Calculated properties

At the r2SCAN+rVV10 level, Au(001)/LiTaO<sub>3</sub>(11−20) (lithium niobate structure) shows an interface distance d<sub>int</sub> of 2.01 Å.